DFT-r2SCAN run on K6OTe2 (Fm-3m) finished: formation energy = -1.2 eV/atom